First-principles data

ordered Hf0.25Zr0.75TaN [I4mm] by DFT-r2SCAN → cell volume 345.0 Å³, number of atoms in the cell 24
Cs4InSbCl12 [P4/mmm] by r²SCAN+rVV10 → volume of the conventional unit cell (18 atoms) 543.8 Å³
La5PSe4 [R-3m] by r²SCAN+rVV10 → conventional cell volume (hexagonal axes) 840.9 Å³, number of formula units Z 3
Cr3AlC2 [P63/mmc] by DFT-r2SCAN → unit cell volume (12 atoms) 130.6 Å³, volume per atom 10.88 Å³
strontium hafnate (SrHfO3) [P4/mbm] by CHGNet 0.3.0+D3(BJ) (machine-learned potential) → unit cell volume 136.9 Å³, number of formula units Z 2
LiYbSb [Pnma] by DFT-r2SCAN → unit cell volume 284.0 Å³, number of atoms in the cell 12
Sr3Cu3Zn2 [Cmcm] by DFT-r2SCAN → conventional cell volume (32 atoms) 795.2 Å³
Fe3CuBi4Te4 [Pm] by SevenNet-0 (machine-learned potential) (remark: not the ground state; doubtful: it relaxed to a cell whose proportions differ from the given one's by over 8%) → conventional cell volume (12 atoms) 384.9 Å³
PtNiCuZn [Pmm2] by DFT-PBE → unit cell volume (4 atoms) 52.51 Å³
HfTa [Fd-3m] by DFT-PBEsol → cell volume V 307.7 Å³, number of formula units Z 8
MnMoP2 [P63/mmc] by DFT-HSE06 (remark: doubtful) → unit cell volume 125.9 Å³, number of formula units Z 2, volume per atom 15.74 Å³
TiMoTaSe6 [P3m1] by r²SCAN+rVV10 → cell volume V 193.1 Å³, number of atoms in the cell 9
LiBaP [P-62m] by DFT (LDA) → unit-cell volume (9 atoms) 219.2 Å³
ordered Cd0.2Zn0.8Se0.7S0.1Te0.2 [C2] by DFT-r2SCAN → unit cell volume 984.8 Å³, number of atoms in the cell 40, volume per atom 24.62 Å³
BaY2Au3Si3 [P-6m2] by DFT-PBE → unit cell volume 206.2 Å³, number of formula units Z 1
Ba2Mg6Si2Ge [Cm] by DFT-r2SCAN → volume of the conventional unit cell 1144 Å³, number of atoms in the cell 44
CdGa2Te2Se2 [C2] by DFT-PBEsol → unit cell volume (14 atoms) 397.1 Å³
Rb2MnF4 [I4/mmm] by SevenNet-0 (machine-learned potential) → unit-cell volume 262.5 Å³, number of formula units Z 2
AlMo7 [P4/mmm] by EAM (force field) → unit-cell volume 126.8 Å³, number of atoms in the cell 8
ReNCl2 [Imm2] by rev-vdW-DF2 → unit cell volume 155.2 Å³, number of atoms in the cell 8, volume per atom 19.40 Å³
MgPd3Ni2 [P-3m1] by DFT-r2SCAN → unit-cell volume (6 atoms) 82.51 Å³
W4Se5Te3 [Cm] by PET-OMat-S+D3(BJ) (machine-learned potential) → volume of the unit cell 523.8 Å³, number of formula units Z 2
LaPdAs [I41md] by r²SCAN+rVV10 → unit cell volume (12 atoms) 269.7 Å³
Au4Sn [I4/m] by DFT-PBEsol → unit cell volume (Z = 2) 181.0 Å³
CuGeAsSe [R3m] by DFT-PBEsol → unit cell volume (hexagonal axes) 257.4 Å³, number of formula units Z 3
Ga6PSb5 [Cm] by DFT-r2SCAN → volume of the unit cell (Z = 2) 654.5 Å³
K2NaIrH6 [Fm-3m] by DFT-r2SCAN → unit cell volume (Z = 4) 515.9 Å³, volume per atom 12.90 Å³
Ba4BiSbO [I4mm] by r²SCAN+rVV10 → cell volume V (14 atoms) 513.0 Å³, volume per atom 36.64 Å³
bcc iron by EAM (force field) → unit cell volume 23.54 Å³, number of atoms in the cell 2
beta-Sn [I41/amd] by GFN1-xTB (tight binding) → unit-cell volume 88.91 Å³, number of atoms in the cell 4
maslovite (PtBiTe) by DFT-PBE → cell volume (Z = 4) 309.9 Å³
ordered LaInSi1.5Ge0.5 [P3m1] by MACE-MPA-0 (machine-learned potential) → unit cell volume (8 atoms) 193.0 Å³